Calculated properties

Q: What does r2SCAN+rVV10 give for CrVS4 (P-6m2, #187)?
A: The Pugh ratio (K/G) is 1.54, the longitudinal speed of sound is 4.80 km s⁻¹, the shear-wave speed c_s is 2.83 km s⁻¹, the average sound velocity is 3.14 km s⁻¹, the characteristic Debye temperature Θ is 360 K and the minimum lattice thermal conductivity κ_min is 0.87 W m-1 K-1.

Q: What does PET-MAD-S 1.6 (machine-learned potential) give for Y4GePTe2 (Cmmm, #65)?
A: The incompressibility is 66 GPa.